DFT results

- ScGa2AlO6 (R3): GGA-PBE unit-cell volume (hexagonal axes, Z = 3) 305.5 Å³, volume per atom 10.18 Å³
- Cd$_5$Se$_4$Te (#44): PET-OMAD-S (machine-learned potential) unit-cell volume 585.3 Å³, number of formula units Z 2
- CuCd(SeO$_3$)$_2$ (#14): PBE0 unit-cell volume 593.6 Å³, number of atoms in the cell 40
- SnAu (#194): GGA-PBEsol unit-cell volume (Z = 2) 107.7 Å³, volume per atom 26.92 Å³